Computed values

r²SCAN predicts that trigonal Ag1 F6 Ir1 Zn1 (P-31c) has an incompressibility of 54 GPa.